Computed values

Compound; Symmetry; System; experiment; Theory; Remark; Result
Cl4 Cs2 Eu1; I4/mmm; -; -; r2SCAN+rVV10; -; "energy above hull (E_hull) 25 meV per atom; cohesive energy per atom 3.84 eV atom⁻¹; volumetric mass density 3.52 g/cm³"
O6 Ra5 Y1; C2/m; (131) surface; -; r²SCAN; -; work function Φ 2.6 eV
As2 Ba1 Zr1; R-3m; -; -; r2SCAN+rVV10; -; "barium 5d density of states at the Fermi energy per eV per barium atom 0.12; zirconium 4d density of states at the Fermi energy per eV per zirconium atom 0.15; arsenic 4s density of states at the Fermi energy per eV per arsenic atom 0.001; arsenic 4p density of states at the Fermi energy per eV per arsenic atom 0.12"
Th4Si3S; Cmmm; (201) surface; -; r²SCAN; -; ΔE_ads of undissociated NH3 at the r²SCAN level -1.05 eV
hydrophilite (CaCl2); -; -; formation enthalpy -796.2 kJ/mol, or -2.751 eV/atom (298 K); optB86b-vdW; -; formation energy -2.6 eV atom⁻¹
As1 Hf2 Zr1; Cmcm; -; -; r²SCAN; -; "hafnium electric field gradient (Vzz) -4.84 ×10²¹ V/m²; Hf quadrupolar asymmetry parameter ηQ 0.45; absolute value of eQV_zz/h at the hafnium nucleus 395 MHz; Hf NQR frequency ν_NQR (highest line) 82.8 MHz; zirconium electric field gradient (Vzz) 7.39 ×10²¹ V/m²; Zr quadrupolar asymmetry parameter ηQ 0.75"
half-Heusler HfPtPb; -; -; -; r²SCAN; -; hole effective mass (harmonic mean over directions) 0.246 m_e
beta-Ga2O3; -; complex formed by O-site N and O-site Cl (NO–ClO); -; PBE0; Cl_O–N_O(+4) may not be converged; (2+/4+) transition level above the valence band 0.77 eV
Ba1 H8 Mg2 Mn1; P-3m1; -; -; r²SCAN; -; atomic volume 11 Å³ per atom
SrIr2O6; P-31m; -; -; r²SCAN; -; "N(E) within ~0.2 eV of EF 0.511 states/eV per atom; near-EF spin polarization 51.88 %; highest spin magnetic moment among all atomic sites 0.491 μ_B"
Ag1 Au1 Cs2 P2 Rb2; C2; -; -; BLYP; -; "hole effective mass (harmonic mean over directions) 1.538 m_e; mixing enthalpy with respect to Ama2 CsRbAuP and Ama2 CsRbAgP 0.427 meV per atom"
O5 Pr2 S2 Ti2; I4/mmm; -; -; r2SCAN + spin-orbit coupling; The undoped crystal's own electrons and holes change the coefficient by 10 μV/K or more up to 10¹⁸ per cm³ at 900 K, and the second set's often at heavier doping and lower temperature too. Those values hang on the gap, and on giving electrons and holes the same relaxation time. r2SCAN usually makes a gap too narrow. In the DFT code and without spin-orbit coupling, HSE06 gives these bands a gap of 2.05 eV; "Seebeck coefficient Sa of the undoped material at 600 K 14 μV K⁻¹; Seebeck coefficient Sa of the undoped material at 900 K -65 μV K⁻¹; thermopower S (undoped, c direction, 600 K) 1360 μV K⁻¹; thermopower S (undoped, c direction, 900 K) 928 μV K⁻¹"
Ca1 O3 Zr1; R-3; (0001) surface, top layer Ca, then 3 O, from the bulk band edges; -; HSE06; -; valence band maximum below the vacuum level 5.2 eV
Au2TiAl; Fm-3m; -; -; r2SCAN, harmonic; -; "lowest optical phonon frequency ω_opt(Γ) in r2SCAN (< 0 if imaginary) 80 1/cm; highest zone-centre mode frequency from r²SCAN, neglecting LO–TO splitting 222 1/cm; lowest r2SCAN vibrational frequency among modes that double the unit cell (negative for an imaginary mode) -16 1/cm; most negative vibrational frequency with the r2SCAN meta-GGA (0 if all frequencies are real) -16 1/cm; phonon cutoff frequency from r2SCAN 266 1/cm"
Mg2 S3 Sr1; P-3m1; -; -; PBEsol; -; static dielectric constant 15
C28H28N2O4; P-1; -; -; r2SCAN+rVV10; -; "electron effective mass at 10° from [101] 3.8 m_e; me* (13° from [100]) 13 m_e; effective mass of electrons (8° from the normal to the a–c plane) 34 m_e"
AlOCl on PtSe2; -; -; -; r2SCAN+rVV10 with HSE06 band edges; this method failed a lab check: barrier for holes; VBO (PtSe2 − AlOCl) 3.06 eV
TlAcF4; I41/amd; -; -; r2SCAN + spin-orbit coupling; -; "hole-band spin splitting 0.00 meV; valence-band spin-splitting coefficient α 0.00 eV Å; conduction-band spin splitting Δc 0.00 meV; SOC-induced spin-splitting parameter α (conduction band) 0.00 eV Å"
C2/m BaBiO3(10-1) covered by P2_1/c SrBiO3(10-1); -; -; -; r2SCAN+rVV10; -; "work of separation 1.73 J/m^2; shortest nearest-neighbour distance across the interface 2.11 Å; interface dipole Δ -0.50 eV"
zinc-blende GaAs; F-43m; Be on Ga's site next to interstitial H; -; HSE06; -; total magnetic moment in charge state 0 0 μ_B
In7P5As2; I-4m2; -; -; GFN1-xTB (tight binding); -; incompressibility 63 GPa
Be1 Cu2 Si1 Te4; I-42m; -; -; r2SCAN+rVV10 and r2SCAN; -; mean ε∞ 10.71
Cu3 Ge2 Sb5; I-43m; -; -; r2SCAN+rVV10; -; atomic volume 21 Å³ per atom
F8 Ni3 Tl2; C2/m; -; -; r2SCAN+U; -; theoretical bandgap 3.9 eV
chalcopyrite-type ZnSnSb2; -; -; -; BEEF-vdW; -; atomic volume 34 Å³ per atom
As3 Ga1 In3 Sb1; Pmm2; -; -; PBEsol; -; lowest zone-center optical phonon frequency (negative if imaginary) 38.20 1/cm
Na2 S6 Sr2 U1; C2/m; -; -; r2SCAN+rVV10; -; "average QTAIM atomic volume of Na 9.7 Å³; average QTAIM atomic volume of Sr 18.8 Å³; average QTAIM atomic volume of U 17.4 Å³; average QTAIM atomic volume of S 35.0 Å³"
Sr4SSe3; P4/mmm; -; -; PBEsol; -; atomic volume 29 Å³ per atom
ZrTi2PdN; P4/mmm; -; -; r²SCAN; -; "average QTAIM atomic volume of Zr 13.6 Å³; average QTAIM atomic volume of Ti 11.0 Å³; average QTAIM atomic volume of Pd 27.4 Å³; average QTAIM atomic volume of N 11.6 Å³"
Mn1 Se1; P6_3/mmc; spins 90° spiral; -; HISS; doubtful: the result may owe much to the strain of another method's geometry; energy relative to the ferromagnetically initialized state -131.6 meV per Mn atom
Hf2AgZn; P4mm; -; -; r²SCAN; -; "interband part of Im ε(ω) at a photon energy of 0.5 eV 49; interband part of Im ε(ω) at a photon energy of 0.75 eV 37; interband part of Im ε(ω) at a photon energy of 1 eV 32; interband part of Im ε(ω) at a photon energy of 1.25 eV 31; interband part of Im ε(ω) at a photon energy of 1.5 eV 26; interband part of Im ε(ω) at a photon energy of 2 eV 23"
largely disordered TcY on top of a-ZrO2, with 2 interfacial O atoms per nm²; -; -; -; r2SCAN with HSE06 band edges; "a learned potential made the glass; doubtful"; p-SBH 4.353 eV